## GaP, gallium–phosphorus divacancy
HSE06 hybrid DFT results
net spin moment (charge +2): 2 μB
net spin moment (charge +1): 1 μB
net spin moment (charge 0): 0 μB
net spin moment (charge -2): 0 μB
net spin moment (charge -3): 1 μB

## α-quartz GeO$_2$ in P3$_1$21, P substituting for Ge complexed with a Ge vacancy
HSE06 hybrid DFT results
remark: P_Ge–v_Ge can rearrange into a lower defect
net spin moment (charge -1): 0 μB